DFT results

Compound; Symmetry; Method; Resistivity times mean free path along worst axis [×10⁻¹⁶ Ω m²]
Ca8PdSn2; C2/m; DFT-r2SCAN; 84.2